Computed values

Formula & Symmetry & Method & B0 [GPa] \\
\hline
PdV5 & Cmmm & SevenNet-l3i5 (machine-learned potential) & 175 \\
O4TaV & P21/c & r2SCAN+U & 227 \\
Fe7Co4Ga & P-1 & DFT-r2SCAN & 183 \\
CrN6Ti3V2 & C2/m & DFT-PBEsol & 309 \\
CaMn2Al9 & P6/mmm & DFT-r2SCAN & 77 \\
Ba2BeP2 & Ibam & r2SCAN+rVV10 & 44 \\
Al4CoFe3Mn4 & I4mm & DFT-PBEsol & 192 \\
Au2NaRb2 & C2/c & DFT-r2SCAN & 15 \\